Calculated properties

Ce3FeAlS7 in P63; r2SCAN; cohesive energy of the solid 5.30 eV atom⁻¹; ρ 4.53 g/cm3
monoclinic CuMgPuSe3 in P21/m, No. 11; r2SCAN; cohesive energy of the solid 4.07 eV atom⁻¹; ρ 7.09 g/cm3; formation energy with SOC -1.310 eV atom⁻¹
rhombohedral K3TaPo3Se in R3m, No. 160; r2SCAN+rVV10; cohesive energy of the solid 3.48 eV atom⁻¹; ρ 5.44 g/cm3; formation energy with SOC -0.782 eV atom⁻¹
cubic ZrFeIrIn in F-43m, No. 216; r2SCAN; cohesive energy of the solid 5.37 eV atom⁻¹; ρ 11.17 g/cm3; formation energy with SOC -0.399 eV atom⁻¹
monoclinic K3Cr2NpS6 in C2/m, No. 12; r2SCAN; cohesive energy of the solid 4.07 eV atom⁻¹; ρ 3.99 g/cm3
monoclinic Ba2Sr8Zn in C2/m, No. 12; r2SCAN; cohesive energy of the solid 1.77 eV atom⁻¹; ρ 2.93 g/cm3
orthorhombic BaSr2Al2 in Cmc21, No. 36; r2SCAN+rVV10; cohesive energy of the solid 2.88 eV atom⁻¹; ρ 3.03 g/cm3
orthorhombic Ba2Ag in Pnma, No. 62; r2SCAN; cohesive energy of the solid 2.47 eV atom⁻¹; ρ 4.66 g/cm3
cubic InTa4Te4Se4 in F-43m, No. 216; r2SCAN+rVV10; cohesive energy of the solid 5.02 eV atom⁻¹; ρ 8.19 g/cm3; formation energy with SOC -0.647 eV atom⁻¹
monoclinic Na3CrNp2N6 in C2/m, No. 12; r2SCAN; cohesive energy of the solid 4.60 eV atom⁻¹; ρ 7.18 g/cm3; formation energy with SOC -0.968 eV atom⁻¹
cubic Rb2LiNpCl6 in Fm-3m, No. 225; r2SCAN+rVV10; cohesive energy of the solid 3.94 eV atom⁻¹; ρ 3.67 g/cm3; formation energy with SOC -2.315 eV atom⁻¹
tetragonal MgNiPd6 in P4/mmm, No. 123; r2SCAN; cohesive energy of the solid 4.08 eV atom⁻¹; ρ 10.25 g/cm3